Calculations on CaCdPH (#186) with PBEsol+D3(BJ)-ATM yield a unit cell volume of 141.0 Å³ and a number of atoms in the cell of 8.
Calculations on MgAl2O4 (Imma) with PET-OMat-S (machine-learned potential) yield a unit cell volume of 267.8 Å³, a number of formula units Z of 4 and a volume per atom of 9.565 Å³.
With DFT-PBE, we obtain for zinc-blende GaN (#216) a unit cell volume (8 atoms) of 94.15 Å³.
Calculations on ScAlP2 (#123) with DFT-r2SCAN yield a unit cell volume (4 atoms) of 70.97 Å³.
With r2SCAN+D4, we obtain for MoNCl3 (#2) a unit cell volume (Z = 4) of 499.6 Å³.
Calculations on GeSiO4 (P63) with MACE-MPA-0 (machine-learned potential) yield a unit cell volume of 206.1 Å³, a number of atoms in the cell of 12 and a volume per atom of 17.18 Å³.
Calculations on Pd3PtI4Br4 (P21) with DFT-r2SCAN yield a unit cell volume of 772.3 Å³ and a number of atoms in the cell of 24.
With DFT-HSE06, we obtain for PbSnTe2 (#160) a unit cell volume (hexagonal axes, 12 atoms) of 418.5 Å³ and a volume per atom of 34.88 Å³.
With r2SCAN+rVV10, we obtain for SrGeP2S6 (P21) a unit cell volume (20 atoms) of 459.8 Å³.
Calculations on Y3UN4 (I4/mmm) with DFT-r2SCAN yield a unit cell volume (Z = 2) of 234.7 Å³.
Calculations on Co2Pt3Ni2 (#160) with SevenNet-l3i5 (machine-learned potential) yield a unit cell volume (hexagonal axes) of 284.6 Å³, a number of atoms in the cell of 21 and a volume per atom of 13.55 Å³.
Calculations on CaZnSi (#187) with DFT-r2SCAN yield a unit cell volume (3 atoms) of 64.05 Å³.
With PET-OMat-S (machine-learned potential), we obtain for Mg3ZnSe4 (R-3m) a unit cell volume (hexagonal axes) of 493.2 Å³ and a number of atoms in the cell of 24.
With SevenNet-l3i5 (machine-learned potential), we obtain for zircon-type YCrO4 a unit cell volume (24 atoms) of 329.2 Å³.
With DFT-r2SCAN, we obtain for SrZrSe3 (Pnma) a unit cell volume (20 atoms) of 525.0 Å³.
Calculations on PdAuAgIn (#119) with DFT-PBEsol yield a unit cell volume of 135.4 Å³, a number of atoms in the cell of 8 and a volume per atom of 16.92 Å³.